KPt4Ga4 (space group I4/m) by r2SCAN+rVV10 → unit cell volume 352.3 Å³, number of atoms in the cell 18
SrPtIn (space group Pnma) by DFT (r2SCAN) → unit cell volume 294.1 Å³, number of formula units Z 4
ilmenite-type LiNbO3 by DFT (PBE) → unit cell volume (hexagonal axes, Z = 6) 343.3 Å³
CaTa2O6 (space group Pbcn) by hybrid DFT (HSE06) → unit cell volume (Z = 4) 457.6 Å³, volume per atom 12.71 Å³